Simulation summary

Within DFT-r2SCAN, the (011) surface of BaTi4O9 (Pmmn) (BaO termination above O) is found to have a surface energy γ of 1.02 J m-2. Fe12NiGe3 (Pm-3m) was studied in DFT-r2SCAN, where its mean Bader charge on iron atoms equals 0.11 e, its mean Bader charge on nickel atoms equals -0.25 e and its mean Bader charge on germanium atoms equals -0.38 e. Within DFT-r2SCAN, Zr2Zn16In (R3m) is found to have a Vzz at the In nucleus of -10.1 ×10²¹ V/m², an asymmetry parameter η of the In EFG tensor of 0.00, a magnitude of CQ(In) of 189 MHz and a highest NQR transition frequency for In of 31.5 MHz. Within DFT-r2SCAN, Rb2TcH9 (P-62m) is found to have a mean Bader charge on rubidium atoms of 0.84 e, a mean Bader charge on technetium atoms of 0.99 e and a mean Bader charge on hydrogen atoms of -0.30 e. Within DFT-HSE06, C on O's site next to interstitial F in alpha-quartz SiO2 (P3221) (remark: C_O–F_i(+3) can rearrange into a lower defect; C_O–F_i(+3) may not be converged; C_O–F_i can rearrange into a lower defect; the host may rearrange around C_O–F_i(+3)) is found to have a metastable (3+/2+) CTL above the VBM of 1.77 eV and a metastable (3+/2+) CTL below the CBM of 6.01 eV. Sr2FeAuS4 (P4/mmm) was studied in DFT-r2SCAN, where its ΔHf equals -1.24 eV/atom. Within DFT-r2SCAN, Na2AcTcN4 (Pmn21) is found to have a valence-band separation Ev1 − Ev2 of 0.00 eV. Within r²SCAN+rVV10, P42/nmc HfO2 (100) grown on P-31m CaSb2O6 (10-12) is found to have an interfacial work of separation of 1.84 J m-2, a minimum interfacial distance of 1.99 angstrom and an interface dipole of -0.64 eV.